r2SCAN meta-GGA gives Sc4IrAg3 (R-3m, no. 166) a lightness in the CIE L*a*b* color space of 70, a color coordinate a* of 6, a b* value of 9 and a CIE 1976 a,b chroma of 10.

r2SCAN meta-GGA predicts that HfTaN (C2/m, no. 12) has a lightness in the CIE L*a*b* color space of 77, a color coordinate a* of 0.00, a b* value of 4 and a CIE 1976 a,b chroma of 4.